Calculated properties

Compound, Space group, Theory, Result, experimental value
Y2TeS2, Immm, Boltzmann equation in r2SCAN+rVV10, "relative coherence contribution to the lattice thermal conductivity at 300 K (BTE, r2SCAN) 2.23 %; κph anisotropy ratio (max/min, 300 K, r2SCAN-BTE) 1.58; lattice thermal conductivity along the least conductive direction at 300 K (BTE, r2SCAN) 3.70 W/m·K; mean ratio of phonon line width to phonon frequency at 300 K (DFT-BTE, r2SCAN) 5.09 %; orientation-averaged phonon thermal conductivity at 300 K from r²SCAN Boltzmann transport calculations 5.00 W/m·K; mean phonon thermal conductivity κph at 300 K and 20 nm grain size calculated using r2SCAN with van der Waals corrections 2.25 W/m·K", -
Ba2Ge2Te5, Pna21, Boltzmann equation in r2SCAN, "relative coherence contribution to the lattice thermal conductivity at 300 K (BTE, r2SCAN) 20.35 %; κph anisotropy ratio (max/min, 300 K, r2SCAN-BTE) 1.12; lattice thermal conductivity along the least conductive direction at 300 K (BTE, r2SCAN) 0.62 W/m·K; mean ratio of phonon line width to phonon frequency at 300 K (DFT-BTE, r2SCAN) 1.81 %; mean phonon thermal conductivity at 300 K calculated with the r2SCAN functional 0.65 W/m·K", -
aluminum antimonide (AlSb), "P6₃mc, #186", Boltzmann equation in r2SCAN, "relative coherence contribution to the lattice thermal conductivity at 300 K (BTE, r2SCAN) 0.09 %; κph anisotropy ratio (max/min, 300 K, r2SCAN-BTE) 1.18; lattice thermal conductivity along the least conductive direction at 300 K (BTE, r2SCAN) 42.99 W/m·K; mean ratio of phonon line width to phonon frequency at 300 K (DFT-BTE, r2SCAN) 0.17 %; orientation-averaged phonon thermal conductivity at 300 K from r²SCAN Boltzmann transport calculations 48.26 W/m·K", "AlSb (F-43m): thermal conductivity 0.57 W/(cm K) (300 K, lattice part)"
Cd₄Se₃S, "P6₃mc, #186", Boltzmann equation in r2SCAN, "relative coherence contribution to the lattice thermal conductivity at 300 K (BTE, r2SCAN) 2.81 %; κph anisotropy ratio (max/min, 300 K, r2SCAN-BTE) 1.10; lattice thermal conductivity along the least conductive direction at 300 K (BTE, r2SCAN) 6.71 W/m·K; average frequency-normalised phonon broadening at 300 K at the r2SCAN level 2.7 %; orientation-averaged phonon thermal conductivity at 300 K from r²SCAN Boltzmann transport calculations 6.95 W/m·K", -
Cd₂SnSiAs₄, "I-4, #82", Boltzmann equation in r2SCAN+rVV10, "relative coherence contribution to the lattice thermal conductivity at 300 K (BTE, r2SCAN) 1.24 %; κph anisotropy ratio (max/min, 300 K, r2SCAN-BTE) 1.09; lattice thermal conductivity along the least conductive direction at 300 K (BTE, r2SCAN) 5.64 W/m·K; mean ratio of phonon line width to phonon frequency at 300 K (DFT-BTE, r2SCAN) 1.27 %; orientation-averaged phonon thermal conductivity at 300 K from r²SCAN Boltzmann transport calculations 5.96 W/m·K; mean phonon thermal conductivity κph at 300 K and 20 nm grain size calculated using r2SCAN with van der Waals corrections 1.39 W/m·K", -
strontium yttrium oxide (SrY₂O₄), "Pnma, #62", Boltzmann equation in r2SCAN, "relative coherence contribution to the lattice thermal conductivity at 300 K (BTE, r2SCAN) 10.72 %; κph anisotropy ratio (max/min, 300 K, r2SCAN-BTE) 2.43; lattice thermal conductivity along the least conductive direction at 300 K (BTE, r2SCAN) 2.92 W/m·K; mean ratio of phonon line width to phonon frequency at 300 K (DFT-BTE, r2SCAN) 2.41 %; orientation-averaged phonon thermal conductivity at 300 K from r²SCAN Boltzmann transport calculations 4.38 W/m·K; direction-averaged κL (r2SCAN, 300 K, 20 nm grains) 2.43 W/m·K", "thermal conductivity 7.6 W/(m K) (polycrystal, 300 K, 98.8% dense, laser flash)"
CuIn3P2S2, P-4m2, Boltzmann equation in r2SCAN, "relative coherence contribution to the lattice thermal conductivity at 300 K (BTE, r2SCAN) 1.14 %; κph anisotropy ratio (max/min, 300 K, r2SCAN-BTE) 1.32; lattice thermal conductivity along the least conductive direction at 300 K (BTE, r2SCAN) 6.64 W/m·K; mean ratio of phonon line width to phonon frequency at 300 K (DFT-BTE, r2SCAN) 1.67 %; mean phonon thermal conductivity at 300 K calculated with the r2SCAN functional 8.06 W/m·K", -
AgMg₂AlS₄, "I-42m, #121", Boltzmann equation in r2SCAN+rVV10, "relative coherence contribution to the lattice thermal conductivity at 300 K (BTE, r2SCAN) 4.21 %; κph anisotropy ratio (max/min, 300 K, r2SCAN-BTE) 1.01; lattice thermal conductivity along the least conductive direction at 300 K (BTE, r2SCAN) 3.77 W/m·K; mean ratio of phonon line width to phonon frequency at 300 K (DFT-BTE, r2SCAN) 2.17 %; direction-averaged lattice thermal conductivity κL at 300 K from dispersion-corrected r2SCAN 3.8 W/m·K", -
CdInSbTe, "R3m, #160", Boltzmann equation in r2SCAN+rVV10, "relative coherence contribution to the lattice thermal conductivity at 300 K (BTE, r2SCAN) 1.05 %; κph anisotropy ratio (max/min, 300 K, r2SCAN-BTE) 1.06; lattice thermal conductivity along the least conductive direction at 300 K (BTE, r2SCAN) 5.23 W/m·K; mean ratio of phonon line width to phonon frequency at 300 K (DFT-BTE, r2SCAN) 1.88 %; orientation-averaged phonon thermal conductivity at 300 K from r²SCAN Boltzmann transport calculations 5.44 W/m·K; mean phonon thermal conductivity κph at 300 K and 20 nm grain size calculated using r2SCAN with van der Waals corrections 1.51 W/m·K", -